DFT results

tetragonal Y2Ge2Bi in #127 by r2SCAN meta-GGA -> absorptive part of the interband relative permittivity at 0.5 eV 79, absorptive part of the interband relative permittivity at 0.75 eV 60, absorptive part of the interband relative permittivity at 1 eV 37, absorptive part of the interband relative permittivity at 1.25 eV 33, absorptive part of the interband relative permittivity at 1.5 eV 23, absorptive part of the interband relative permittivity at 2 eV 19
tetragonal ZrNbIn2 in #123 by r2SCAN meta-GGA -> absorptive part of the interband relative permittivity at 3 eV 14, absorptive part of the interband relative permittivity at 5 eV 12